- Si27.6Al6.4Ti3.8O41.7N20.5 glass: r²SCAN (remark: a learned potential made the glass) per-atom formation energy -2.259 eV/atom
- amorphous Si62Al26Y12 oxynitride with 5% N: r²SCAN (remark: a learned potential made the glass) per-atom formation energy -2.947 eV/atom
- GeSbTeSe glass (atomic ratio Ge:Sb:Te:Se = 9:9:50.8:31.2): r2SCAN+D3 (remark: a learned potential made the glass) per-atom formation energy -0.012 eV/atom